crystal, symmetry, method, result
AlGeP, No. 156, r²SCAN, mean on site force constant (Al) 168 N/m; mean on site force constant (Ge) 200 N/m; mean on site force constant (P) 190 N/m
WOCl4, I4, r2SCAN+rVV10, mean on site force constant (W) 554 N/m; mean on site force constant (O) 320 N/m; mean on site force constant (Cl) 110 N/m
Sr4GaRuO8, No. 65, r²SCAN, mean on site force constant (Sr) 115 N/m; mean on site force constant (Ga) 258 N/m; mean on site force constant (Ru) 607 N/m; mean on site force constant (O) 168 N/m
Zn4Ta2O9, No. 165, r²SCAN, mean on site force constant (Zn) 133 N/m; mean on site force constant (Ta) 562 N/m; mean on site force constant (O) 216 N/m